formula & space group & theory & electronic DOS at the Fermi energy [per eV per atom] \\
\hline
Mn-Ni-Cu compound MnNi12Cu3 & P4/mmm & DFT-r2SCAN & 0.76 \\
Ta-Pd-Au compound TaPd12Au3 & P4/mmm & DFT-r2SCAN & 0.77 \\
MgGa3Al2 & Cmmm & DFT-r2SCAN & 0.36 \\
LaMg3Ga2 & C2/m & DFT-r2SCAN & 0.33 \\
barium aluminum germanide (Ba3Al2Ge4) & C2/m & DFT-r2SCAN & 0.028 \\
Sc3Fe2RhGe3 & Amm2 & DFT-r2SCAN & 0.42 \\
La8P3S5 & R-3m & r²SCAN+rVV10 & 0.33 \\
Sc-Mg-Hf compound Sc2Mg2Hf & I4/mmm & DFT-r2SCAN & 0.73 \\
titanium nickel phosphide (TiNi2P2) & P-3m1 & DFT-r2SCAN & 0.55 \\
strontium rhodium copper germanide (Sr2Rh2CuGe3) & Amm2 & DFT-r2SCAN & 0.50 \\
cerium beryllium plutonium nitride (CeBePuN3) & P21/m & DFT-r2SCAN & 0.77 \\
Zr4CoPd & P4/mcc & DFT-r2SCAN & 1.07 \\